Calculated properties

crystal, system, theory, minimum energy found with respect to the nearest pair for charge +2 and defect–defect distance 4.35 Å [eV], minimum energy found with respect to the nearest pair for charge +2 and defect–defect distance 4.36 Å [eV]
4H-silicon carbide, B_{C}–Cl_{C}, r2SCAN, 0.45, 0.43